HSE06 run on Na6O(AsO4)Br in F-43m, cubic finished: calculated direct gap Eg^dir = 3.62 eV, calculated band gap with SOC = 3.58 eV